We ran r²SCAN on intermetallic ScMgZr₂ (P4/mmm, tetragonal) and found that its distance to the convex hull is 92 meV atom⁻¹, its cohesive energy Ec is 4.22 eV per atom, its total DOS at the Fermi energy is 1.27 per eV per atom, its bare electronic specific heat coefficient γ is 11.96 mJ/(mol K²) and its calculated density is 4.54 g cm⁻³.